Within PBEsol, cubic Mn2RuSn (F-43m) (remark: doubtful) is found to have a unit cell volume of 223.8 Å³, a number of formula units Z of 4 and a volume per atom of 13.99 Å³.